Calculated properties

Q: What does HISS give for Nb2Mn3Sn (space group R-3m) (remark: doubtful)?
A: The cell volume (hexagonal axes, 18 atoms) is 320.4 Å³.

Q: What does r2SCAN give for tetragonal Ni5Mn4 (space group I4/mmm) (remark: not the ground state; doubtful)?
A: The cell volume (18 atoms) is 219.9 Å³ and the volume per atom is 12.21 Å³.

Q: What does r²SCAN+rVV10 give for Ba8CuAu3 (space group R-3m)?
A: The cell volume (hexagonal axes) is 1714 Å³ and the number of atoms in the cell is 36.

Q: What does PET-OMat-S (machine-learned potential) give for LaIrGe3 (space group I4mm)?
A: The cell volume (Z = 2) is 204.1 Å³.

Task: estimate the r²SCAN+rVV10 result for cubic Sn3Te4 (space group Pm-3m).
Answer: cell volume 228.0 Å³ and number of formula units Z 1

Q: What does r2SCAN give for RuIr3O8 (space group Immm)?
A: The cell volume is 253.7 Å³ and the number of formula units Z is 2.

Q: What does r²SCAN+rVV10 give for double perovskite LuNaCs2Cl6?
A: The cell volume (Z = 4) is 1174 Å³ and the volume per atom is 29.35 Å³.

Task: estimate the MACE-MPA-0 (machine-learned potential) result for tetragonal sodium yttrium oxide (NaYO2) (space group I41/amd).
Answer: cell volume 225.1 Å³, number of formula units Z 4 and volume per atom 14.07 Å³

Task: estimate the HSE06 result for TiCo2Si (space group Fm-3m).
Answer: cell volume (16 atoms) 188.1 Å³

Q: What does r²SCAN+rVV10 give for cubic AlMg3 (space group Pm-3m)?
A: The cell volume is 82.38 Å³, the number of formula units Z is 1 and the volume per atom is 20.59 Å³.

Task: estimate the PBEsol result for trigonal B3NP2 (space group P3m1).
Answer: cell volume (6 atoms) 58.24 Å³

Q: What does PET-MAD-S 1.6 (machine-learned potential) give for RbLaAl2Ge2 (space group Pmm2)?
A: The cell volume (6 atoms) is 156.1 Å³ and the volume per atom is 26.02 Å³.

Task: estimate the HSE06 result for orthorhombic In4Au2LuY (space group Amm2).
Answer: cell volume (16 atoms) 363.6 Å³

Q: What does revPBE give for In2O (space group Pn-3m)?
A: The cell volume is 138.5 Å³ and the number of atoms in the cell is 6.

Q: What does PBEsol give for Mo6Cu7 (space group R-3m)?
A: The cell volume (hexagonal axes, Z = 3) is 507.8 Å³ and the volume per atom is 13.02 Å³.

Q: What does EAM (force field) give for CoFe3 (space group P4/mmm)?
A: The cell volume is 46.16 Å³ and the number of atoms in the cell is 4.